{"compound": "Zn2MnSbO6", "space_group": "P1", "system": "at 600 K", "method": "r2SCAN+U", "3rd-order/2nd-order force ratio in percent for thermal displacements with classical statistics": 21, "percentage contribution of four-phonon processes to the scattering of heat-carrying phonons": 17, "Wigner coherence term as a percentage of total κL": 23}
{"compound": "Al5P3S3", "space_group": "Pmm2", "system": "at 600 K", "method": "DFT (r2SCAN)", "3rd-order/2nd-order force ratio in percent for thermal displacements with classical statistics": 23, "percentage contribution of four-phonon processes to the scattering of heat-carrying phonons": 19, "Wigner coherence term as a percentage of total κL": 2}
{"compound": "Cu3NbSe3S", "space_group": "R3m", "system": "at 600 K", "method": "DFT (r2SCAN)", "3rd-order/2nd-order force ratio in percent for thermal displacements with classical statistics": 26, "percentage contribution of four-phonon processes to the scattering of heat-carrying phonons": 20, "Wigner coherence term as a percentage of total κL": 4}
{"compound": "InLiSi2O6", "space_group": "C2/c", "system": "at 300 K", "method": "DFT (r2SCAN)", "3rd-order/2nd-order force ratio in percent for thermal displacements with classical statistics": 14, "percentage contribution of four-phonon processes to the scattering of heat-carrying phonons": 10, "Wigner coherence term as a percentage of total κL": 6}
{"compound": "LuCsSe2", "space_group": "R-3m", "system": "at 600 K", "method": "r2SCAN+rVV10", "3rd-order/2nd-order force ratio in percent for thermal displacements with classical statistics": 29, "percentage contribution of four-phonon processes to the scattering of heat-carrying phonons": 19, "Wigner coherence term as a percentage of total κL": 6}
{"compound": "FeZnP2O7", "space_group": "P-1", "system": "at 600 K", "method": "r2SCAN+U", "3rd-order/2nd-order force ratio in percent for thermal displacements with classical statistics": 19, "percentage contribution of four-phonon processes to the scattering of heat-carrying phonons": 24, "Wigner coherence term as a percentage of total κL": 45}
{"compound": "CoCaF6", "space_group": "R-3", "system": "at 300 K", "method": "r2SCAN+U", "3rd-order/2nd-order force ratio in percent for thermal displacements with classical statistics": 17, "percentage contribution of four-phonon processes to the scattering of heat-carrying phonons": 31, "Wigner coherence term as a percentage of total κL": 21}
{"compound": "Ag2SrBaAs2", "space_group": "P-3m1", "system": "at 300 K", "method": "r2SCAN+rVV10", "3rd-order/2nd-order force ratio in percent for thermal displacements with classical statistics": 21, "percentage contribution of four-phonon processes to the scattering of heat-carrying phonons": 12, "Wigner coherence term as a percentage of total κL": 4}
{"compound": "Mn2BaO3", "space_group": "Immm", "system": "at 600 K", "method": "r2SCAN+U", "3rd-order/2nd-order force ratio in percent for thermal displacements with classical statistics": 28, "percentage contribution of four-phonon processes to the scattering of heat-carrying phonons": 16, "Wigner coherence term as a percentage of total κL": 18}
{"compound": "CaZnAsF", "space_group": "P4/nmm", "system": "at 300 K", "method": "DFT (r2SCAN)", "3rd-order/2nd-order force ratio in percent for thermal displacements with classical statistics": 22, "percentage contribution of four-phonon processes to the scattering of heat-carrying phonons": 10, "Wigner coherence term as a percentage of total κL": 5}
{"compound": "Ga2ZnSe3S", "space_group": "P1", "system": "at 600 K", "method": "DFT (r2SCAN)", "3rd-order/2nd-order force ratio in percent for thermal displacements with classical statistics": 26, "percentage contribution of four-phonon processes to the scattering of heat-carrying phonons": 13, "Wigner coherence term as a percentage of total κL": 2}
{"compound": "SnZrCrO6", "space_group": "P4_2nm", "system": "at 300 K", "method": "r2SCAN+U", "3rd-order/2nd-order force ratio in percent for thermal displacements with classical statistics": 14, "percentage contribution of four-phonon processes to the scattering of heat-carrying phonons": 4, "Wigner coherence term as a percentage of total κL": 7}